Simulation summary

Crystal  Symmetry  Functional  Result
CGeSn₂  #24  DFT-PBEsol  cell volume V 335.2 Å³; number of formula units Z 4; volume per atom 20.95 Å³
yttrium monoxide  #164  r2SCAN+rVV10  volume of the unit cell (4 atoms) 74.88 Å³; volume per atom 18.72 Å³
AlSe₃Y  #6  DFT (r2SCAN)  volume of the unit cell (10 atoms) 284.2 Å³
Sc2AsSb  R-3m  DFT-PBEsol  volume of the conventional unit cell (hexagonal axes) 264.9 Å³; number of formula units Z 3
STi₃  #167  PBEsol+U  unit cell volume (hexagonal axes) 423.4 Å³; number of formula units Z 6
NiPt₂Sn  #123  DFT (r2SCAN)  volume of the conventional unit cell 60.81 Å³; number of formula units Z 1; volume per atom 15.20 Å³
Y4N3  R-3m  optB86b-vdW  unit cell volume (hexagonal axes, Z = 3) 358.9 Å³
RuIrO4  P-421m  DFT (LDA)  unit-cell volume (Z = 2) 122.2 Å³
O₄SiSn  #141  MACE-MPA-0 (machine-learned potential)  volume of the conventional unit cell 263.2 Å³; number of atoms in the cell 24
Bi3GaO6  Cmc21  r2SCANh  unit cell volume 618.0 Å³; number of formula units Z 4
ZnSnO3  R3c  DFT (r2SCAN)  unit cell volume (hexagonal axes) 337.2 Å³; number of atoms in the cell 30
HfO₈Ti₂V  #35  SevenNet-0 (machine-learned potential)  volume of the conventional unit cell (24 atoms) 268.2 Å³